First-principles data

Task: estimate the MGGAC result for Ti₃Pt₃Si₂Ge (P-6).
Answer: calculated band-gap energy 0.00 eV

Q: What does HSE06+D3 give for C₇H₈O₂Te (P-1) (+1.5% [010] uniaxial strain)?
A: The calculated band-gap energy is 3.01 eV.

Task: estimate the HSE06 result for Hg₃ZnSTe₃ (Amm2).
Answer: calculated band-gap energy 0.16 eV

Q: What does HISS+SOC give for LuAg₅ (C2/m)?
A: The calculated band-gap energy is 0.00 eV.